Q: What does optB88-vdW give for a neutral Y interstitial in Y3PtAl3Si2 [P-62m] (27-atom cell, from the pure elements) (remark: doubtful: it includes the strain energy of another functional's geometry)?
A: The formation energy E_f is 5.88 eV.

Q: What does r2SCAN give for a neutral vacant N site in orthorhombic Mn3 N1 [Amm2] (in the nitrogen-rich limit)?
A: The formation energy E_f is 1.35 eV.

Q: What does r2SCAN give for a neutral Y-on-In antisite in YSc2Pd4In [R-3m] (32-atom cell, from the pure elements)?
A: The formation energy E_f is 0.17 eV.

Q: What does r2SCAN give for a neutral O vacancy in pyrochlore Bi2Sn2O7 [Fd-3m] (site 8a at 0.12 0.12 0.12, O-rich) (remark: Another defect let the crystal relax to a form that is 16 meV per atom lower, so the crystal is unstable at 0 K, and these numbers are for the undistorted form)?
A: The formation energy E_f is 3.29 eV.

Q: What does PBEsol give for a neutral vacant La site in cubic Fe2 La1 [Fd-3m] (24-atom cell, Fe-rich growth conditions)?
A: The formation energy E_f is 1.86 eV.

Task: estimate the r2SCAN result for a neutral vacant Zr site in tetragonal lead zirconate titanate 50/50 [P4mm] (in the zirconium-rich limit) (remark: ends as Pb on Zr's site beside a vacancy of Pb).
Answer: formation energy E_f 13.47 eV

Task: estimate the r2SCAN result for a neutral vacant Rh site in rhombohedral Ag1 Ba8 Rh3 [R-3m] (relative to the pure elements, supercell of 24 atoms).
Answer: formation energy E_f 0.32 eV

Task: estimate the r2SCAN result for a neutral vacant C site in hexagonal titanium aluminium carbide 312 [P6_3/mmc] (in the carbon-rich limit).
Answer: formation energy E_f 2.77 eV

Q: What does r2SCAN give for a neutral Sr vacancy in SrYAl4 [F-43m] (24-atom cell, from the pure elements)?
A: The formation energy E_f is 1.54 eV.

Task: estimate the PBEsol result for a neutral vacant Al site in trigonal Al3 Ge2 Mg3 Zn1 [P31m] (relative to the pure elements, supercell of 27 atoms).
Answer: formation energy E_f 0.53 eV

Task: estimate the r2SCAN result for a neutral Ta vacancy in La2ScTaO7 [Imma] (Ta-rich).
Answer: formation energy E_f 16.11 eV

Task: estimate the HSE06 result for a neutral vacant O site in tetragonal C1 N1 O2 Sc4 [I4/mmm] (relative to the pure elements, supercell of 40 atoms) (remark: doubtful: it includes the strain energy of another functional's geometry).
Answer: formation energy E_f 6.65 eV

Task: estimate the PET-OMAD-S (machine-learned potential) result for a neutral In-on-Ag antisite in orthorhombic Ag1 Cu1 In4 [Cccm] (relative to the pure elements, supercell of 36 atoms).
Answer: formation energy E_f 0.51 eV

Q: What does r²SCAN+rVV10 give for a neutral Cu vacancy in stannite Cu2HgSnSe4 [I-42m] (Cu-rich)?
A: The formation energy E_f is 0.41 eV.

Q: What does r2SCAN give for a neutral Ni vacancy in Ti3NiAl2O [Fd-3m] (Ni-rich)?
A: The formation energy E_f is 2.91 eV.

Task: estimate the r2SCAN result for a neutral vacant Ti site in orthorhombic Cu1 Ge1 Ti1 [Pnma] (in the titanium-rich limit).
Answer: formation energy E_f 2.23 eV

Task: estimate the r2SCAN result for a neutral vacant Pd site in tetragonal Dy2 Pb1 Pd2 [P4/mbm] (in the palladium-rich limit).
Answer: formation energy E_f 1.62 eV

Q: What does PBEsol give for a neutral Sb vacancy (site 2 of 4) in Ga3AlSb4 [Pm] (32-atom cell, from the pure elements)?
A: The formation energy E_f is 2.73 eV.

Q: What does r2SCAN give for a neutral Ga-on-P antisite (site 1 of 4) in monoclinic As1 Ga7 In1 P7 [Cm] (relative to the pure elements, supercell of 32 atoms)?
A: The formation energy E_f is 2.79 eV.

Q: What does r2SCAN give for a neutral vacant Zr site in hexagonal Cu6 Hf2 Zr1 [P6/mmm] (in the zirconium-rich limit)?
A: The formation energy E_f is 2.76 eV.

Q: What does r²SCAN+D3(BJ) give for a neutral vacant Ga site (site 3 of 8) in trigonal Ga8 S1 Se6 Te1 [P3m1] (relative to the pure elements, supercell of 48 atoms)?
A: The formation energy E_f is 1.52 eV.

Q: What does r2SCAN give for a neutral As-on-Cu antisite (4-fold site) in tetragonal As4 Ba2 Cu3 Mg1 [P-4m2] (relative to the pure elements, supercell of 30 atoms)?
A: The formation energy E_f is 1.46 eV.

Task: estimate the r2SCAN result for a neutral vacant Rh site in rhombohedral Ca2 Rh3 Zn1 [R-3m] (relative to the pure elements, supercell of 24 atoms).
Answer: formation energy E_f 1.41 eV

Task: estimate the r2SCAN result for a neutral vacant C site (site 1 of 4) in monoclinic C6 Nb1 Ti5 [P2/m] (relative to the pure elements, supercell of 24 atoms).
Answer: formation energy E_f 1.27 eV

Task: estimate the PBEsol result for a neutral vacant B site in AlB2-type vanadium diboride [P6/mmm] (24-atom cell, B-rich growth conditions).
Answer: formation energy E_f 0.99 eV

Task: estimate the PBEsol result for a neutral Ir-on-Zn antisite in YIrZn4 [F-43m] (24-atom cell, from the pure elements).
Answer: formation energy E_f 1.04 eV

Q: What does PBEsol give for a neutral Ga vacancy in GaAl3Sb4 [Pm] (32-atom cell, from the pure elements)?
A: The formation energy E_f is 2.34 eV.

Q: What does PBEsol give for a neutral vacant Ru site (next to 3 Ga and 6 U) in trigonal Ga1 Ru1 U1 [P31m] (relative to the pure elements, supercell of 27 atoms)?
A: The formation energy E_f is 0.92 eV.

Task: estimate the PBEsol result for a neutral native Ag interstitial in monoclinic Ag6 Sn5 [C2/c] (44-atom cell, Sn-rich growth conditions).
Answer: formation energy E_f 0.00 eV

Q: What does r2SCAN give for a neutral vacant Hf site in monoclinic Ge6 Hf1 Ti1 W1 [P2] (relative to the pure elements, supercell of 36 atoms)?
A: The formation energy E_f is 3.18 eV.

Q: What does SevenNet-0 (machine-learned potential) give for a neutral vacant O site (site 2 of 14) in α-YDS (relative to the pure elements, supercell of 44 atoms)?
A: The formation energy E_f is 5.54 eV.

Q: What does PBEsol give for neutral Li in an interstitial position in orthorhombic Be1 P2 Sr2 [Cmc2_1] (relative to the pure elements, supercell of 30 atoms)?
A: The formation energy E_f is 0.00 eV.